DFT results

Hf$_2$TiS$_6$ (space group #12), 2D sheet, 2-layer by SevenNet-l3i5+D3(BJ) (machine-learned potential) => cleavage energy 0.4 J m⁻²